First-principles data

intermetallic AgAu4Sn [F-43m, cubic] by SevenNet-l3i5 (machine-learned potential) → volume of the conventional unit cell 492.0 Å³, number of atoms in the cell 24
Zr2Ni [I4/mcm] by r2SCAN meta-GGA → volume of the conventional unit cell 219.5 Å³, number of formula units Z 4
Ir2MnGa [P4/mmm] by DFT (PBEsol) → volume of the conventional unit cell (4 atoms) 53.48 Å³
indium scandium nitride InSc2N3 [P3m1, trigonal] by PET-OMat-S (machine-learned potential) → volume of the conventional unit cell (Z = 1) 90.70 Å³, volume per atom 15.12 Å³
rocksalt table salt [Fm-3m, cubic] by RPBE → volume of the conventional unit cell 200.9 Å³, number of formula units Z 4, volume per atom 25.11 Å³
MoOCl4 [P-1] by r²SCAN+rVV10 → volume of the conventional unit cell 284.6 Å³, number of atoms in the cell 12
intermetallic PtAu3Ga2 [Cmc21, orthorhombic] by r2SCAN meta-GGA → volume of the conventional unit cell 406.3 Å³, number of atoms in the cell 24
YZnSiN3 [Cc, monoclinic] by DFT (PBEsol) → volume of the conventional unit cell 293.4 Å³, number of atoms in the cell 24
Ba2OF2 [P42/mcm, tetragonal] by r2SCAN meta-GGA → volume of the conventional unit cell 249.3 Å³, number of formula units Z 2
Ga4P2AsSb [Cm, monoclinic] by GFN1-xTB (tight binding) → volume of the conventional unit cell (16 atoms) 388.9 Å³, volume per atom 24.30 Å³
tetradymite-type Sb2Te2Se [R-3m, rhombohedral] by rev-vdW-DF2 → volume of the conventional unit cell (hexagonal axes) 463.6 Å³, number of atoms in the cell 15, volume per atom 30.91 Å³
magnesium vanadium sulfide MgV2S4 [Pnnm, orthorhombic] by DFT (PBEsol) → volume of the conventional unit cell (Z = 2) 224.4 Å³